Computed values

PET-OMAD-S (machine-learned potential) gives AlVO4 in Cmcm a unit cell volume of 258.7 Å³ and a number of atoms in the cell of 24. Tersoff (force field) gives Si2C in I41/amd a unit cell volume (Z = 4) of 152.9 Å³ and a volume per atom of 12.75 Å³. r2SCAN+rVV10 gives Al2CdSb2Te in #156 a unit cell volume of 184.6 Å³ and a number of formula units Z of 1. PBEsol predicts that TiLa2MgO6 in #14 has a unit cell volume (Z = 2) of 240.8 Å³. PBE gives PtSi in #225 a unit cell volume (8 atoms) of 128.8 Å³. MACE-MPA-0 (machine-learned potential) gives AgH3N3C3O3Cl in #160 a unit cell volume (hexagonal axes, Z = 3) of 579.4 Å³. r2SCAN+rVV10 predicts that PbKP in #186 has a unit cell volume (6 atoms) of 183.6 Å³. r2SCAN+rVV10 gives Bi2SnPd6 in #107 a unit cell volume (Z = 2) of 341.8 Å³. PBEsol gives In2NiBa6 in #189 a unit cell volume (Z = 1) of 351.0 Å³. revPBE predicts that BaBiO2Cl in Cmcm has a unit cell volume of 490.7 Å³, a number of formula units Z of 4 and a volume per atom of 24.54 Å³. r2SCAN gives Co6AlP4 in #187 a unit cell volume of 120.7 Å³ and a number of atoms in the cell of 11. PBEsol predicts that CdPd5Sb in #123 has a unit cell volume of 118.0 Å³ and a number of atoms in the cell of 7.